We ran r2SCAN+rVV10 on WMo3Se8 [P-6m2] (+1.5% uniaxial strain along [11-20], other dimensions held) and found that its theoretical minimum vertical band gap is 1.295 eV.